Computed values

compound, space group, theory, result
Pb3HgS3Te, "Pmm2, No. 25", r2SCAN, volume of the conventional unit cell (8 atoms) 228.2 Å³
Ga2S3, "R-3m, No. 166", rVV10, unit cell volume (hexagonal axes) 293.9 Å³; number of atoms in the cell 15